First-principles data

formula	symmetry	functional	result
marcasite-type FeSe2	Pnnm, no. 58	r²SCAN, at 300 K with vibrations	conventional cell volume (Z = 2) 99.72 Å³
Sr19In2Sn19O40	C2, no. 5	HSE06+D3	cell volume 3150 Å³; number of atoms in the cell 160
TiRuNiAl	P4mm, no. 99	PBEsol	unit-cell volume (Z = 1) 52.49 Å³
CrZrNbN3	I4mm, no. 107	LDA	unit cell volume (Z = 2) 122.9 Å³